Simulation summary

orthorhombic Cs₂GeP₂ (Ibam), under biaxial strain of -3.6% in the (100) plane | HSEsol+SOC | lowest optical phonon frequency at Γ (imaginary shown as negative) 43.23 cm^-1
trigonal La₃N₂ (P-3m1) | r2SCAN+rVV10 | intraband plasma frequency 3.05 eV | rms Fermi velocity ⟨v_F²⟩^(1/2) 4.23 ×10⁵ m/s | product of resistivity and mean free path 23.6 ×10⁻¹⁶ Ω m² | minimum plasma energy ħω_p 2.52 eV | ωp,max 3.28 eV | ρ0λ along the best axis 21.3 ×10⁻¹⁶ Ω m²
CsSb2Cl7 (P-1) | r2SCAN+rVV10 | occupied Cl 3p band center relative to the valence band maximum -1.95 eV
orthorhombic Br₆Cs₂HgPu (Pmmn) | r2SCAN+U | formation energy from the elements -1.63 eV atom⁻¹
stannite Cu₂GeS₄Zn (I-42m) | r2SCAN+SOC (remark: doubtful: it includes the strain energy of another functional's geometry) | formation energy from the elements -0.58 eV atom⁻¹
orthorhombic CuHf₂LaN₄ (Cmcm), Hf_La defect | HSE (remark: further charges may be stable) | (+1/0) thermodynamic transition level above the valence band edge 1.01 eV | (+1/0) thermodynamic transition level below the conduction band edge 0.00 eV
orthorhombic Cu₄Y₃Zn₄ (Immm) | r²SCAN | intraband plasma frequency 4.12 eV | rms Fermi velocity ⟨v_F²⟩^(1/2) 3.96 ×10⁵ m/s | product of resistivity and mean free path 12.7 ×10⁻¹⁶ Ω m² | minimum plasma energy ħω_p 3.56 eV | ωp,max 4.89 eV | ρ0λ along the best axis 9.07 ×10⁻¹⁶ Ω m²
triclinic Ag₂PSe₅ (P1) | r2SCAN+rVV10 | K0 30 GPa
CuCl (110) (F-43m)/HfO₂ (010) (Pbca) heterojunction | r2SCAN+rVV10 with HSE06 band edges | valence-band edge of the film above that of the substrate 3.28 eV | conduction-band edge of the film above that of the substrate -0.364 eV
tetragonal Ba₃O₇Ta₂ (I4/mmm) | r2SCAN, from the Fermi surface | directionally averaged Drude plasma energy 3.39 eV
CaGePN3 (Pna21) | r²SCAN | atomic volume 13.0 Å3/atom
rhombohedral C₅N₄ (R3c), at p = 2 GPa | HSE06+D3 | lowest optical phonon frequency at Γ (imaginary shown as negative) 73.60 cm^-1
defect stannite Ga₂S₄Zn | r²SCAN | valence-band hole effective mass within the ab plane 0.71 mₑ | hole effective mass along the c axis 1.1 mₑ
tetragonal N₂ScZr (P4/mmm), -1.5% [110] uniaxial strain | r²SCAN (remark: without LO-TO splitting) | highest optical phonon frequency at Γ 541 cm^-1
LaY3O6 (C2), holes | r2SCAN + spin-orbit coupling (remark: The holes are so heavy that they may hop rather than move in bands, which the calculation assumes) | Seebeck coefficient α for a doping density of 1e+18/cm³ at 600 K 767 μV/K | Seebeck coefficient α for a doping density of 1e+19/cm³ at 600 K 569 μV/K | Seebeck coefficient α for a doping density of 1e+20/cm³ at 600 K 371 μV/K | Seebeck coefficient α for a doping density of 1e+21/cm³ at 600 K 177 μV/K
cubic Mg₂S₄Si (Fd-3m) | GGA-PBEsol | signed birefringence (nε − nω) 0.000
KNaCaSn (F-43m), 119Sn Mössbauer spectrum | r²SCAN | Sn isomer shift δ (vs. CaSnO₃ or SnO₂) 1.76 mm/s | Sn Mössbauer ΔEQ 0.00 mm/s
Zn2AlO2(BO3) (Pbam), (201) surface | r²SCAN | surface energy σ 0.96 J/m2
orthorhombic BaPb₃S₄ (Cmmm), +0.8% [010] uniaxial strain | DSH | theoretical energy band gap 1.48 eV
tetragonal Cu₂LaSc (P4/mmm) | r²SCAN | L* (CIELAB colour) 76 | a* coordinate in CIELAB color space 1 | b* coordinate in CIELAB colour space 0.00 | C* value in CIELAB color space 1
HfNb2Pd (P4mm) | r²SCAN | NN Nb–Nb separation 2.78 Å | nearest-neighbour bond length d(Hf–Pd) 2.85 Å
alabandite (MnS) | GGA-PBEsol | formation energy from the elements -0.51 eV atom⁻¹ [measured: formation enthalpy -207.1 kJ/mol, or -1.073 eV/atom (298 K, HF solution calorimetry)]
hexagonal CaNi₃Zn₂ (P6/mmm) | r2SCAN+DMFT at 600 K with a fixed double counting | percentage of magnetic-ion-derived states at the poorer edge of the DMFT gap Eg, reported as 0 if Eg is zero or set by a wide band 0.00 %
AgZn2GaSe4 (I-42m) | r²SCAN | calculated density 5.45 g cm⁻³ | E_compound − E_competing phases 9 meV atom⁻¹ | energy of cohesion 3.03 eV atom⁻¹
Zr2TeSe3 (C2/m) | r2SCAN+rVV10 shifted to the HSE06 gap | index of refraction along c at a wavelength of 589 nm 3.72 | refractive index nb at 589 nm 3.42 | refractive index at 589 nm normal to the bc plane 3.09
tetragonal F₂Sr₂Te (I4/mmm), F_Te defect, in the growth regime where the defect forms most readily | r2SCAN with HSE06 band edges | ΔHf (EF = E_VBM + Eg/2) 0.47 eV
tetragonal SiTi₂Zn (P4/mmm) | GGA-PBEsol | second-order elastic constant C13 88.32 GPa | second-order elastic constant C33 217.9 GPa | second-order elastic constant C44 101.6 GPa | ħω_p (directional average) 4.529 eV | in-plane Drude plasma frequency 5.149 eV | direction-averaged ρλ 10.48 10⁻¹⁶ Ω m²
Zr4RhC2 (Cmcm) | r²SCAN | average Bader charge of Zr 1.62 e | average Bader charge of Rh -2.18 e | average Bader charge of C -2.14 e
La3Rh2B2N3 (I4/mmm) | r²SCAN | nearest-neighbour bond length d(B–N) 1.46 Å | nearest-neighbour bond length d(Rh–B) 2.21 Å | nearest-neighbour bond length d(La–N) 2.51 Å
monoclinic Cs₄Cu₃F₁₀ (C2), temp. 300 K | r²SCAN | heat-carrier mean free path (median) 12 nm | median velocity of the phonons responsible for heat conduction 1.6 km s⁻¹ | κ-weighted median phonon relaxation time 6.9 ps
triclinic Ga₆InSb₇ (P1), neutral V_Sb defect (site 2 of 7), simulation box of 28 atoms | HSE | theoretical gap between the highest occupied and lowest unoccupied levels 0.000 eV
CdTe (110) (F-43m)/InSb (110) (F-43m) heterojunction | r2SCAN+rVV10 with HSE06 band edges (remark: this method missed its lab check) | conduction-band edge of the film above that of the substrate 0.47 eV